1. TlNbO3 (R-3, rhombohedral): r2SCAN+rVV10 shear modulus μ 23.2 GPa, Young's modulus 60.3 GPa, Poisson's ratio 0.30, volumetric mass density 6.92 g/cc, B 30.5 GPa, A_U 3.5